Simulation summary

Task: estimate the r2SCAN result for Zr2Ag in I4/mmm.
Answer: unit-cell volume (6 atoms) 127.8 Å³

Task: estimate the PET-OMat-S (machine-learned potential) result for Sn3Pb6Si in R3m.
Answer: cell volume V (hexagonal axes, 30 atoms) 1168 Å³

Q: What does r2SCAN give for Zr2Cu3AuAl2 in P3m1?
A: The cell volume (8 atoms) is 128.7 Å³.

Task: estimate the r2SCANh result for Na3BiS4 in I-43m.
Answer: unit cell volume 372.9 Å³ and number of atoms in the cell 16

Q: What does r2SCAN+U+rVV10 give for Tl3Mn2Cl7 in I4/mmm?
A: The unit-cell volume is 635.0 Å³, the number of formula units Z is 2 and the volume per atom is 26.46 Å³.

Task: estimate the MACE-MPA-0 (machine-learned potential) result for GeYSbS4 in I-4m2.
Answer: unit cell volume 331.3 Å³, number of formula units Z 2 and volume per atom 23.67 Å³

Q: What does HSE06+D3 give for GeIBr2 in C2/m?
A: The cell volume is 672.2 Å³ and the number of atoms in the cell is 16.

Q: What does r2SCAN give for Co3PdPtNi3 in Fmmm?
A: The conventional cell volume (64 atoms) is 766.8 Å³.

Q: What does r2SCAN give for Cd3Hg2ZnTe6 in P3m1?
A: The conventional cell volume is 410.8 Å³, the number of formula units Z is 1 and the volume per atom is 34.23 Å³.

Task: estimate the HSE06 result for MoPt3Zn2 in P4/mmm.
Answer: unit cell volume (Z = 1) 87.05 Å³ and volume per atom 14.51 Å³

Q: What does r2SCAN+D3(BJ) give for BaSrCa2O8 in C2/m?
A: The volume of the conventional unit cell is 337.4 Å³ and the number of atoms in the cell is 24.

Task: estimate the PBEsol result for NaLaHf2O6 in I-42m.
Answer: cell volume (20 atoms) 261.3 Å³ and volume per atom 13.07 Å³

Task: estimate the PBEsol result for Ti4CrFe3 in P4/mmm.
Answer: volume of the unit cell 101.6 Å³ and number of formula units Z 1

Task: estimate the r2SCAN result for CeAlBO5 in P21/c.
Answer: conventional cell volume 361.9 Å³ and number of atoms in the cell 32

Q: What does r2SCAN give for Hf3ZrIn2C2 in P-6m2?
A: The unit cell volume is 283.9 Å³ and the number of formula units Z is 2.

Task: estimate the PET-OMat-S (machine-learned potential) result for YIn4N5 in I4/mmm.
Answer: volume of the conventional unit cell 269.2 Å³, number of atoms in the cell 20 and volume per atom 13.46 Å³

Task: estimate the r2SCAN result for NiPb3 in Pnma.
Answer: volume of the unit cell (Z = 4) 390.9 Å³

Task: estimate the r2SCAN result for Cs2K2Mg4SbAs3 in I4mm.
Answer: cell volume V (24 atoms) 742.6 Å³

Task: estimate the vdW-DF-cx result for Sr3Ca2Bi2O2 in P-4m2.
Answer: unit-cell volume (9 atoms) 239.7 Å³ and volume per atom 26.63 Å³

Task: estimate the PET-OMat-S (machine-learned potential) result for ZrIr2Zn in Fm-3m.
Answer: volume of the unit cell 255.3 Å³ and number of atoms in the cell 16

Task: estimate the PBEsol+D3 result for In4P2AsSb in P3m1.
Answer: volume of the unit cell 226.5 Å³, number of atoms in the cell 8 and volume per atom 28.31 Å³

Q: What does PBEsol give for Cr5Si in Cmmm?
A: The conventional cell volume (12 atoms) is 134.3 Å³ and the volume per atom is 11.19 Å³.

Task: estimate the r2SCAN result for Na2CdSnS4 in I-4.
Answer: unit cell volume 427.5 Å³ and number of atoms in the cell 16

Q: What does PBEsol give for Cr3AlN2 in P63/mmc?
A: The volume of the conventional unit cell is 119.4 Å³, the number of formula units Z is 2 and the volume per atom is 9.949 Å³.